Simulation summary

crystal & space group & theory & remark & result \\
\hline
Na2ZnF5 & Immm & r²SCAN & - & spin polarization of the current -100 % \\
Cs$_{2}$Ag$_{2}$F$_{5}$ & #123 & r2SCAN+rVV10 & the magnetic order is undecided & largest local moment 0.07 μB; saturation magnetization 0.01 T; magnitude of the spin polarization at the Fermi level 12 %; energy change from FM to the most stable non-FM ordering 1 meV per magnetic atom \\